Compound & Symmetry & Functional & Remark & Result \\
\hline
mercurous molybdate & #23 & r²SCAN+D4 & - & conventional cell volume 253.1 Å³; number of atoms in the cell 14 \\
Rb$_{2}$PdH$_{2}$ & #139 & r²SCAN+rVV10+SOC & - & conventional cell volume 228.3 Å³; number of formula units Z 2 \\
Mn$_{2}$FeGe & #216 & PBEsol & doubtful & conventional cell volume 178.7 Å³; number of atoms in the cell 16; volume per atom 11.17 Å³ \\
HfMoN$_{2}$ & #187 & PBEsol & - & conventional cell volume (4 atoms) 42.75 Å³ \\
TiMoCo$_{6}$ & #123 & SevenNet-0 (machine-learned potential) & - & conventional cell volume (Z = 1) 93.03 Å³ \\
CaAl2Si2-type BaMg$_{2}$As$_{2}$ & #164 & r2SCAN & - & conventional cell volume 134.8 Å³; number of formula units Z 1 \\
Li2BaSi & Pmmn & r2SCAN & - & conventional cell volume 198.0 Å³; number of atoms in the cell 8 \\
TiSi$_{3}$C$_{4}$ & #160 & r2SCAN & - & conventional cell volume (hexagonal axes) 264.1 Å³; number of formula units Z 3 \\
MnCu4Sn & F-43m & r2SCAN & - & conventional cell volume 331.9 Å³; number of atoms in the cell 24; volume per atom 13.83 Å³ \\
FeSc$_{3}$O$_{6}$ & #38 & r2SCAN & - & conventional cell volume 218.6 Å³; number of formula units Z 2; volume per atom 10.93 Å³ \\
AcSn3 & R-3m & r2SCAN & - & conventional cell volume (hexagonal axes, 36 atoms) 1075 Å³ \\
Sr$_{3}$AsSb & #59 & SevenNet-0 (machine-learned potential) & - & conventional cell volume (Z = 2) 362.3 Å³; volume per atom 36.23 Å³ \\